Simulation summary

crystal  symmetry  method  result
half-Heusler MnPtSn  F-43m, No. 216  r2SCAN  conventional cell volume 239.0 Å³; number of atoms in the cell 12
HfTiGe2Si2  F222, No. 22  PET-MAD-S 1.6 (machine-learned potential)  cell volume (24 atoms) 382.6 Å³
Cd2SSe  P4/mmm  PET-OMat-S (machine-learned potential)  unit cell volume 89.26 Å³; number of formula units Z 1
HgIn2Se4  I-4  revTPSS  unit-cell volume (Z = 2) 408.5 Å³
CoPd2Ge4 (cobalt palladium germanide)  C2/m, No. 12  r2SCAN  volume of the unit cell 219.9 Å³; number of formula units Z 2; volume per atom 15.71 Å³
Sc3HfSi8 (scandium hafnium silicide)  Pmm2, No. 25  r2SCAN  volume of the unit cell (Z = 1) 199.7 Å³
NaBO2  I-42d, No. 122  r2SCANh  cell volume V (Z = 4) 133.9 Å³
InGaS2 (indium gallium sulfide)  C2/c, No. 15  r2SCAN  unit-cell volume 1641 Å³; number of formula units Z 16
SeO2  P212121, No. 19  r2SCAN+D3(BJ)  unit-cell volume (12 atoms) 172.2 Å³
Na2CrO2 (sodium chromium oxide)  P-3m1, No. 164  r2SCAN  conventional cell volume 67.10 Å³; number of atoms in the cell 5; volume per atom 13.42 Å³
Au2HfO5  I41/amd  r2SCAN  cell volume V (32 atoms) 385.3 Å³; volume per atom 12.04 Å³
antifluorite Ir2P  -  PBEsol  unit cell volume 169.5 Å³; number of atoms in the cell 12; volume per atom 14.12 Å³
BaSbAs  P21/m, No. 11  MACE-MPA-0 (machine-learned potential)  conventional cell volume 199.6 Å³; number of atoms in the cell 6
Ta4Mo4NiSe (tantalum molybdenum nickel selenide)  P4/nmm, No. 129  r2SCAN+rVV10  volume of the conventional unit cell 329.0 Å³; number of atoms in the cell 20; volume per atom 16.45 Å³
B1 ZrN  -  mBEEF  unit-cell volume (8 atoms) 95.48 Å³
η-carbide Nb4Ni2C  -  r2SCAN  volume of the unit cell 1585 Å³; number of atoms in the cell 112